Calculated properties

Calculations on RbInSe<sub>2</sub> (rubidium indium diselenide) [I-4m2] with r²SCAN+rVV10 yield a calculated density of 4.89 g/cm³, an energy relative to the most stable decomposition products of 33 meV atom⁻¹ and a cohesive energy (E<sub>coh</sub>) of 3.30 eV atom⁻¹.
With r²SCAN, we obtain for AlMnPt<sub>2</sub> [Fm-3m] a formation enthalpy of -0.86 eV atom⁻¹.
With RPBE, we obtain for ordered Sn<sub>1.5</sub>Ge<sub>0.5</sub>C [I-4m2] a mean atomic volume of 21.4 Å³ per atom.
Calculations on an atomically thin sheet of NiBr<sub>2</sub> (nickel bromide) (parallel bilayer, Br-on-Ni stacking) with PBE yield a highest spin magnetic moment among all atomic sites of 1.406 μ_B.
Calculations on BCCa<sub>2</sub>F<sub>3</sub> [Pcca] with r²SCAN+rVV10 with independent particles and HSE06's gap, at long wavelengths yield a static birefringence Δn (IPA) of 0.658 and a n(0) (IPA) of 2.19.
Calculations on SrMg2N2 [P-3m1] (+1.6% uniaxial strain along [11-20]) with PBEsol yield a calculated minimum direct band gap of 1.746 eV.
Calculations on AlCu<sub>2</sub>Ni<sub>2</sub> [I4/mmm] with r²SCAN yield a calculated density of 7.97 g/cm³, a cohesive energy (E<sub>coh</sub>) of 4.40 eV atom⁻¹ and a DOS at E<sub>F</sub> of 0.476 per eV per atom.
Calculations on Bi<sub>2</sub>CdS<sub>4</sub> [C2/m] with r²SCAN yield a mean atomic volume of 25.1 Å³ per atom.
With r²SCAN, we obtain for CaLu2HfO6 [Pc] a formation enthalpy of -3.71 eV atom⁻¹.
With r²SCAN, we obtain for HO<sub>4</sub>SrV [P1] an electron self-trapping energy of 1.50 eV, a depth of the electron polaron state below the conduction band minimum of 2.93 eV and an energy level below the CBM of an electron self-trapped on V of 2.93 eV.
Calculations on InRbSe<sub>6</sub>Sn<sub>2</sub> [Cmcm] with HSE06 yield a calculated lowest direct bandgap of 1.85 eV.
Calculations on Al<sub>2</sub>InN<sub>3</sub> [I-4m2] ((001) in-plane biaxial strain of -4.5%) with PBEsol (remark: doubtful) yield a hole effective mass m<sub>h</sub>* harmonically averaged over directions of 0.946 m_e.
With r²SCAN, of the electrons alone, at long wavelengths, we obtain for GaAlAs2 [R3m] an optical anisotropy Δn of 0.030 and a n of 3.111.
Calculations on Ca<sub>3</sub>SbTe<sub>3</sub>Y [Pm-3m] with HSE06 yield a magnetic moment per atom of 0.00 μ_B/atom.
Calculations on FeHfSi [Pnma] with r²SCAN yield a calculated density of 9.75 g/cm³, an energy relative to the most stable decomposition products of -62 meV atom⁻¹, a cohesive energy (E<sub>coh</sub>) of 5.92 eV atom⁻¹ and a DOS at E<sub>F</sub> of 0.21 per eV per atom.
Calculations on O<sub>5</sub>TaV [Cmcm] with r²SCAN, harmonic yield a r2SCAN frequency of the lowest optical mode at Γ (negative values denote imaginary frequencies) of 22 cm-1, a highest Γ-point phonon frequency without LO-TO splitting (r2SCAN) of 1063 cm-1, a lowest cell-doubling phonon frequency (r2SCAN, negative if imaginary) of -11 cm-1 and a phonon cutoff frequency from r2SCAN of 1071 cm-1.